Computed values

At the HSE06 level, HgCdS2 (space group P3m1) shows a computed energy gap of 1.18 eV.
According to r2SCAN, SrCu2F6 (space group Fmmm) has a computed energy gap of 0.88 eV.
At the RPBE level, BaTi4O9 (space group Pmmn) shows a computed energy gap of 2.77 eV. Measurements on it find a band gap of 3.7 eV.
At the r2SCAN level, Ni<sub>2</sub>S<sub>3</sub>Sn (space group P-3m1, #164) shows a computed energy gap of 0.00 eV.
According to HSE06, Te<sub>4</sub>Zr<sub>3</sub> (space group C2/m, #12) has a computed energy gap of 0.00 eV.
According to HISS, the HfSeTi<sub>2</sub>(010) surface (space group Cmcm, #63) (14.6 Å film) has a computed energy gap of 0.00 eV.
At the r2SCAN level, Ca<sub>2</sub>InLaTe<sub>4</sub> (space group I4/mmm, #139) shows a computed energy gap of 0.13 eV.
At the DD-r2SCANH level, Ag4Zn2Si2Se7S (space group P1) shows a computed energy gap of 2.33 eV.